Computed values

cubic RbF(100) grown on orthorhombic Sb₂Se₃(100) by r2SCAN+rVV10 => work per unit area to separate the interface into two free surfaces 0.164 J/m2, shortest nearest-neighbor distance across the interface 3.29 angstrom, interface dipole Δ -0.599 eV
monoclinic Ni₃Sn₄(001) grown on tetragonal TiAlN₂(001) [rock salt (100)] by r2SCAN+rVV10 => work per unit area to separate the interface into two free surfaces 2.23 J/m2, shortest nearest-neighbor distance across the interface 1.98 angstrom, contact potential difference V_CPD 2.74 eV
R-3m AgScO2(01-12) on Fm-3m CaF2(111), fit 3 by r2SCAN+rVV10 => work per unit area to separate the interface into two free surfaces 0.793 J/m2, shortest nearest-neighbor distance across the interface 2.15 angstrom, interface dipole Δ 0.212 eV
body-centered tetragonal In(001) grown on hexagonal TiSe(101̄0), coincidence cell 2 by r2SCAN+rVV10 => work per unit area to separate the interface into two free surfaces 0.951 J/m2, shortest nearest-neighbor distance across the interface 2.97 angstrom, contact potential difference V_CPD 0.153 eV